{"compound": "tetragonal Nb2Si", "space_group": "#140", "method": "PBEsol+DMFT", "Sommerfeld coefficient γ [mJ/(mol K²)]": 4.812}
{"compound": "Fe2V(PO4)3", "space_group": "C2/c", "method": "r2SCAN+U", "phonon contribution to the entropy (T = 50 K) [J/(mol K)]": 16, "phonon contribution to the entropy (T = 100 K) [J/(mol K)]": 65, "phonon contribution to the entropy (T = 200 K) [J/(mol K)]": 182, "phonon contribution to the entropy (T = 298 K) [J/(mol K)]": 284, "phonon contribution to the entropy (T = 600 K) [J/(mol K)]": 526, "phonon contribution to the entropy (T = 1000 K) [J/(mol K)]": 734}
{"compound": "orthorhombic Sc6MgCo2", "space_group": "#71", "method": "r2SCAN meta-GGA", "distance to the convex hull [meV per atom]": 76, "cohesive energy per atom [eV per atom]": 4.02, "density of states at the Fermi energy [per eV per atom]": 1.14, "unenhanced Sommerfeld coefficient γ [mJ/(mol K²)]": 24.12, "crystallographic density Dx [g cm⁻³]": 3.71}
{"compound": "rhombohedral silver indium sulfide (AgInS2)", "space_group": "#166", "method": "r2SCAN meta-GGA", "heat capacity at 50 K and constant volume [J/(mol K)]": 38.8, "heat capacity at 100 K and constant volume [J/(mol K)]": 68.4, "heat capacity at 200 K and constant volume [J/(mol K)]": 89.2, "heat capacity at 298 K and constant volume [J/(mol K)]": 94.8, "heat capacity at 600 K and constant volume [J/(mol K)]": 98.4, "heat capacity at 1000 K and constant volume [J/(mol K)]": 99.2}